Computed values

B$_2$GeNiO$_6$ (R$\bar{3}$), temperature: 300
functional: r²SCAN+U
relative weight of four-phonon processes in the scattering of heat-conducting phonons at 300 K (r2SCAN+U Boltzmann transport): 3.1 %
phonon mean free path at 50% cumulative lattice thermal conductivity at 300 K (BTE, r2SCAN+U): 57.8 nm

O$_4$TiV$_2$ (Cmmm), temperature: 300
functional: r²SCAN+U
relative weight of four-phonon processes in the scattering of heat-conducting phonons at 300 K (r2SCAN+U Boltzmann transport): 13.1 %
phonon mean free path at 50% cumulative lattice thermal conductivity at 300 K (BTE, r2SCAN+U): 21.6 nm
r2SCAN+U isotope effect P = κ$_{pure}$/κ$_{nat}$ − 1 on the lattice thermal conductivity at 300 K: 0.37 %